DFT results

Q: What does AMSET without the carriers' screening of phonons (r2SCAN's bands fitted to HSE06's, with spin-orbit coupling) give for CuCdAlTe3 (C2221, no. 20) (temperature: 600, bands: hse06, carriers: electrons, doping: 19)?
A: The μn at 600 K from AMSET is 264 cm²/Vs, the AMSET-calculated n-type mobility at 600 K along the axis with the second-highest mobility is 268 cm²/Vs, the ratio of POP to total scattering rate for electrons in the pristine crystal at T = 600 K is 94 %, the 1/τ_POP (electrons, pure crystal, 600 K) is 41.7 per ps, the electron mobility at n = 10¹⁹ cm⁻³ and 600 K (AMSET) is 173 cm²/Vs and the electrical conductivity at an electron concentration of 10¹⁹ cm⁻³ and 600 K (AMSET) is 277 S/cm.